Computed values

FeCo2Pb (Fm-3m) (on the lattice of FeCo2Ga) was studied in DFT-r2SCAN, where its θD from elastic constants equals 415.4 K. Within HISS, ZrSnSi2CGe3 (Cm) is found to have an average volume per atom of 20 Å^3/atom. a-Al25.7Sc11.5Si2.4O60.5 was studied in a learned potential, where its ρ equals 3.140 g cm⁻³, its atom density equals 84.311 atoms/nm³ and its average cation CN equals 4.808. Ba2Au6SiBi (R-3m) was studied in DFT-r2SCAN, where its hyperbolic window width equals 0.00 eV and its mean interband ε″ (800–2500 nm) equals 32. Within DFT-r2SCAN, Ag2Mn2AlS6 (C2/m) is found to have a first-neighbor distance r(Mn–S) of 2.39 Å, a first-neighbor distance r(Al–S) of 2.41 Å and a first-neighbor distance r(Ag–S) of 2.58 Å. Within r²SCAN with HSE06 band edges, interstitial S in Sc2S3 (C2/m) is found to have a FWHM at 300 K of the luminescence from electron capture by a centre of charge +1 of 0.37 eV. Ti5In2 (C2/m) was studied in DFT-r2SCAN, where its E_form equals -0.2 eV/atom. Within SCAN, MgZr3P (Pm-3m) is found to have an average volume per atom of 24 Å^3/atom. Within HSE06 + spin-orbit coupling, Sr3Si2As4 (C2/c) is found to have an electrical conductivity per relaxation time σ/τ of the undoped material at 900 K of 0.00092 ×10¹⁸ per Ω m s. Within r²SCAN+rVV10, SrZnSbI (R-3m) is found to have a number of 5p electrons per iodine atom in filled states of 5.7 and a mean energy of the filled iodine 5p states measured from the valence band edge of -2.94 eV. Within r²SCAN+U, Mn4(PO4)3 (P-1) is found to have an E_above_hull of 36 meV atom⁻¹ and a mass density of 3.33 g cm⁻³. TiSi5C6 (R3) was studied in DFT-r2SCAN, where its directionally averaged hole effective mass (harmonic mean) equals 1.531 m0. CdPSe2S (C2/m) was studied in r²SCAN + spin-orbit coupling, where its spin splitting of the valence band equals 0.00 meV, its VB spin-splitting coefficient α equals 0.00 eV Å, its spin splitting ΔCB equals 0.00 meV and its spin-splitting coefficient αCB equals 0.00 eV Å. Within HSE06 + spin-orbit coupling, the interface of Hg0.125Cd0.5625Mg0.3125S0.5625Se0.4375 with MgS0.5Se0.3125Te0.1875, coherently strained to (001)-oriented Cd0.5Mg0.5Se is found to have a conduction band offset (MgS0.5Se0.3125Te0.1875 relative to Hg0.125Cd0.5625Mg0.3125S0.5625Se0.4375) of 1.14 eV, a valence band offset (Hg0.125Cd0.5625Mg0.3125S0.5625Se0.4375 relative to MgS0.5Se0.3125Te0.1875) of 0.0132 eV, a calculated bandgap of Hg0.125Cd0.5625Mg0.3125S0.5625Se0.4375 of 1.96 eV and a calculated bandgap of MgS0.5Se0.3125Te0.1875 of 3.12 eV. Sc8CTe3S3 (R-3m) was studied in DFT-r2SCAN, where its bulk modulus K equals 73 GPa. Within r²SCAN with independent particles and r²SCANh's gap, at long wavelengths, Sc2(SeO3)2(SeO4) (P21/c) (gap: own, wavelength: 266, thickness: 500) is found to have a static refractive index in the independent-particle approximation of 1.82 and an independent-particle birefringence Δn in the long-wavelength limit of 0.135.